r2SCAN predicts that RaSr3Pd2O4F4 (P4mm, tetragonal) has an electric field gradient V_zz at Ra of -39.4 ×10²¹ V/m² and an EFG asymmetry parameter η at the Ra site of 0.00.
r2SCAN predicts that Ba2Pd6SbTe (C2/m, monoclinic) has an electric field gradient V_zz at Ba of 4.46 ×10²¹ V/m², an EFG asymmetry parameter η at the Ba site of 0.44, an absolute value of eQV_zz/h at the barium nucleus of 25.5 MHz, a highest zero-field quadrupole resonance frequency of the Ba nuclei of 13.1 MHz, an electric field gradient V_zz at Sb of 5.75 ×10²¹ V/m² and an EFG asymmetry parameter η at the Sb site of 0.39.